DFT results

LDA predicts that MnPt4Fe5 [P4/m, no. 83] (remark: another spin order may be lower) has a magnetic moment of 18.47 μB per formula unit.
r²SCAN gives YSc3Fe [Pm-3m] a magnetic moment of 0.24 μB per formula unit.
r²SCAN predicts that AgCrTe2 [R3m, no. 160] (remark: other calculations of this phase find no net moment) has a magnetic moment of 3.0 μB per formula unit.
r²SCAN predicts that NaB2 [P6/mmm, no. 191] has a magnetic moment of 0.00 μB per formula unit.
PBE predicts that TiCrC2 [P4/mmm, no. 123] (remark: another spin order may be lower) has a magnetic moment of 1.36 μB per formula unit.
r²SCAN+U predicts that BiCu2O4 [C2/c, no. 15] has a magnetic moment of 0.00 μB per formula unit.
r²SCAN+rVV10 gives Sr2H2IBr [P2_1/m, no. 11] a magnetic moment of 0.00 μB per formula unit.
PBEsol gives CoMn [Pm-3m] a magnetic moment of 3.99 μB per formula unit.
r²SCAN predicts that TbPtSb [F-43m] (remark: other calculations of this phase find no net moment) has a magnetic moment of 6.0 μB per formula unit.
r²SCAN gives YScO3 (yttrium scandate) [P6_3/mmc, no. 194] a magnetic moment of 0.00 μB per formula unit.
r²SCAN gives Gd2ReRu3 [P63/mmc] a magnetic moment of 13.84 μB per formula unit.
r²SCAN+rVV10 gives Ta14W6AsS39 [Pm, no. 6] a magnetic moment of 0.00 μB per formula unit.
r²SCAN+rVV10 gives Na8O(O2)(OH)4 [C2/m] a magnetic moment of 0.00 μB per formula unit.
r²SCAN+rVV10 predicts that Cs2SnBr2Cl4 [I4/mmm, no. 139] has a magnetic moment of 0.00 μB per formula unit.
HISS gives Fe5Al3 [Cmmm, no. 65] (remark: doubtful: the cells may be in different spin or electronic states, so their differences needn't come from the stated change) a magnetic moment of 12.37 μB per formula unit.
r²SCAN+rVV10 gives VTe2 (vanadium ditelluride) [P-3m1, no. 164] a magnetic moment of 0.00 μB per formula unit.